Simulation summary

Q: What does DFT-PBEsol give for tetragonal InGaSbP in #129 (using the InGaSbAs cell parameters)?
A: The lowest zone-center optical phonon frequency (negative if imaginary) is 28.16 cm-1.

Q: What does DFT-r2SCAN give for hexagonal InGa$_4$Bi in #191?
A: The principal EFG component V$_{zz}$ at the In site is 2.64 ×10²¹ V/m², the asymmetry parameter of the electric field gradient at In is 0.00, the magnitude of the In quadrupole coupling constant is 49.3 MHz, the highest NQR transition frequency for In is 8.21 MHz, the principal EFG component V$_{zz}$ at the Ga site is 9.40 ×10²¹ V/m² and the asymmetry parameter of the electric field gradient at Ga is 0.00.

Task: estimate the r2SCAN+rVV10 result for monoclinic K$_3$Al$_2$As$_3$ in #11.
Answer: elastic constant C$_{44}$ 7.3 GPa, elastic constant C$_{55}$ 16.9 GPa, elastic constant C$_{66}$ 5.8 GPa, elastic constant C$_{15}$ -7.4 GPa, elastic constant C$_{25}$ 3.6 GPa and elastic constant C$_{35}$ 5.7 GPa

Task: estimate the DFT-r2SCAN result for rhombohedral Pr$_4$Si$_3$S$_{12}$ in #161 (remark: 4f levels left out).
Answer: energy above the convex hull 14 meV/atom and mass density 3.98 g/cm³
Experiment gives it a density of 4.21 g/cm³ (rhombohedral, calculated from X-ray cell).